Calculated properties

When FePt2Cu (space group I4/mmm) is calculated with r2SCAN, the bulk elastic modulus is 221 GPa. We ran r2SCAN on orthorhombic Ru₂BiSb (space group Pmc2₁) (1/1 superlattice) and found that its DOS near EF (about ±0.4 eV) is 0.844 states/eV per atom. We ran r2SCAN on monoclinic NbPd₂Pt₃ (space group P2₁/m) and found that its bulk elastic modulus is 242 GPa. We ran r²SCAN+rVV10 on WF5 (space group C2/c) (-1.2% biaxial strain in the (001) plane) and found that its DOS near EF (about ±0.4 eV) is 0.549 states/eV per atom, its total energy per atom referenced to zero strain is 0.553 meV/atom and its avg. in-plane stress (+ = tension) is -0.615 GPa. We ran r2SCAN on a (130)-oriented surface of orthorhombic Zr₃PbO (space group Cmcm) (Pb termination above 3 Zr) and found that its electron work function is 3.7 eV. When Sc7Ir2Te2 (space group Imm2) is calculated with r2SCAN, the G-modulus is 35 GPa and the elastic modulus is 93 GPa. We ran phonons at Γ and the response to a field (r²SCAN) on Sn7SiO16 (space group Immm) and found that its low-frequency dielectric constant used as input to AMSET is 13.5 and its effective POP energy is 72 meV. When the LaSi₂/BeTe(001) metal-semiconductor junction is calculated with r²SCAN with HSE06 band edges (remark: this method failed a lab check: a barrier's change between two contacts on one III–V crystal; this method failed a lab check: a barrier's change between two nitrides or other such compounds on Si or Ge), the Schottky barrier to the conduction band is 1.42 eV and the Schottky barrier to the valence band is 0.98 eV. We ran r²SCAN+rVV10 on Ta2TeSe8 (space group I422) and found that its theoretical VBM–CBM gap is 0.0 eV. We ran r2SCAN on TiTaInC (space group P-6m2) and found that its R(450 nm) is 49 %, its R(550 nm) is 46 %, its R(633 nm) is 46 % and its R(650 nm) is 47 %. When orthorhombic yttrium fluorosulfide (YSF) (space group Pnma) is calculated with r²SCAN shifted to the HSE06 gap, the direct absorption onset at α = 1 μm⁻¹ is 4.50 eV, the theoretical blueshift of the absorption onset from the bandgap is 0.33 eV, the direct absorption onset at α = 10 μm⁻¹ is 4.57 eV, the α_direct at λ = 589 nm is 0.00 per μm and the theoretical maximum power conversion efficiency of a 0.5 μm thick solar cell from direct absorption is 0.0 %. When orthorhombic Mn₂CoRu (space group Imm2) is calculated with r2SCAN, the atomic volume is 13 Å³ per atom. When hexagonal GaTiS₂ (space group P6₃/mmc) is calculated with r2SCAN, the net magnetization is 0.0 μB per atom. When tetragonal Au₃Cu₄Si (space group P4/mmm) (pressure: 6 GPa) is calculated with PBEsol, the DOS near EF (about ±0.2 eV) is 0.293 states/eV per atom. When Ba2CuZn (space group Amm2) is calculated with r2SCAN, the ΔEf is -0.1 eV atom⁻¹. We ran PBEsol+DMFT on NbPt (space group Pmma) and found that its largest persistent d-electron local moment in the paramagnet is 0.176 μB, its largest instantaneous d-shell magnetic moment is 1.744 μB and its effective mass enhancement is 1.127.